Simulation summary

[GGA-PBEsol] Ta3N4 (Pm-3m): volume of the unit cell (7 atoms) = 77.35 Å³
[r²SCAN] CaRh (Cmcm): volume of the unit cell = 328.3 Å³, number of formula units Z = 8, volume per atom = 20.52 Å³
[r2SCAN+rVV10] Re4O9Cl8 (P-1): volume of the unit cell (21 atoms) = 431.6 Å³
[r²SCAN] Mg7B (C2/m): volume of the unit cell (32 atoms) = 658.6 Å³
[mBEEF] Nb6SeTe (Pm-3): volume of the unit cell = 137.5 Å³, number of formula units Z = 1
[GGA-PBE] niobium arsenide (P63/mmc): volume of the unit cell (4 atoms) = 71.78 Å³
[r2SCANh] MgO48Pb15Sb8Tm8 (P1): volume of the unit cell = 1114 Å³, number of formula units Z = 1
[PET-OMAD-S (machine-learned potential)] Pt2TaZn (Pmm2): volume of the unit cell = 60.95 Å³, number of formula units Z = 1
[r2SCAN+rVV10] Bi3Pd5Sc2 (Pc): volume of the unit cell = 1662 Å³, number of atoms in the cell = 80, volume per atom = 20.78 Å³
[r²SCAN] TlCuTiTe3 (P21/m): volume of the unit cell = 334.9 Å³, number of atoms in the cell = 12
[r²SCAN] Al8Sc (I4/mmm): volume of the unit cell (Z = 2) = 301.1 Å³, volume per atom = 16.73 Å³
[GGA-PBEsol] In2P2S2Te3Se3 (P1): volume of the unit cell = 348.0 Å³, number of formula units Z = 1, volume per atom = 29.00 Å³
[r2SCAN+rVV10] MnSe3Zr (P-31m): volume of the unit cell (10 atoms) = 229.3 Å³
[r²SCAN] alpha-BiBO (C2): volume of the unit cell (Z = 2) = 227.4 Å³
[r2SCAN+rVV10] Ag3Bi4O12 (Im-3): volume of the unit cell (38 atoms) = 549.9 Å³
[r²SCAN] La2OsSiAs (P4/nmm): volume of the unit cell = 504.2 Å³, number of formula units Z = 4
[r²SCAN] ScCrFe2C (P4/mmm) (remark: doubtful): volume of the unit cell = 62.22 Å³, number of formula units Z = 1
[HSE] gallium monoxide (Pbca): volume of the unit cell = 232.5 Å³, number of formula units Z = 8, volume per atom = 14.53 Å³
[r²SCAN] Cd2Nb2Ta (I4/mmm): volume of the unit cell (Z = 2) = 192.4 Å³, volume per atom = 19.24 Å³
[r2SCAN+U] B2O6RuV (R-3): volume of the unit cell (hexagonal axes, Z = 3) = 273.3 Å³, volume per atom = 9.110 Å³
[Stillinger-Weber (force field)] wurtzite ZnS (P63mc): volume of the unit cell = 78.99 Å³, number of atoms in the cell = 4
[SevenNet-0 (machine-learned potential)] MgO2Zn (R-3m): volume of the unit cell (hexagonal axes) = 119.1 Å³, number of atoms in the cell = 12
[GGA-PBEsol] Br2ClI3Pt2 (P1): volume of the unit cell = 473.8 Å³, number of atoms in the cell = 16
[GGA-PBE] B2Co2Cu2Rh (Pbam): volume of the unit cell (14 atoms) = 140.7 Å³